Calculated properties

When LiNi3O4 (space group No. 221) is calculated with r2SCAN+U, the volume of the unit cell (Z = 1) is 68.96 Å³. We ran HSE06 on AgInGe2O6 (space group No. 15) and found that its unit cell volume is 521.2 Å³ and its number of formula units Z is 4. We ran r2SCAN on Hf3Si3N8 (space group No. 174) and found that its cell volume is 187.6 Å³, its number of atoms in the cell is 14 and its volume per atom is 13.40 Å³. When HfCrN2 (space group No. 187) is calculated with SevenNet-0 (machine-learned potential), the cell volume (4 atoms) is 41.63 Å³ and the volume per atom is 10.41 Å³. When ScIr5SnB3 (space group Pmc21) is calculated with r2SCAN, the cell volume V is 268.0 Å³, the number of atoms in the cell is 20 and the volume per atom is 13.40 Å³. We ran r2SCAN+rVV10 on CsBi2ClF6 (space group No. 12) and found that its conventional cell volume is 363.6 Å³ and its number of atoms in the cell is 20. When YAgSSe (space group No. 35) is calculated with MACE-MPA-0 (machine-learned potential), the unit cell volume is 374.5 Å³ and the number of formula units Z is 4. We ran SG4 on LiAlTe2 (space group No. 140) and found that its unit-cell volume is 404.4 Å³ and its number of atoms in the cell is 16. We ran HSE06 on Sc3GaO (space group No. 15) and found that its volume of the unit cell (20 atoms) is 356.8 Å³. We ran r2SCAN on BaSrAlVO6 (space group No. 216) and found that its volume of the conventional unit cell (Z = 4) is 457.2 Å³. When Pt5SnSb (space group P4/mmm) is calculated with r2SCAN, the cell volume (Z = 1) is 123.2 Å³ and the volume per atom is 17.60 Å³. We ran r2SCAN on MgHgAs8 (space group P21) and found that its cell volume is 487.4 Å³ and its number of formula units Z is 2.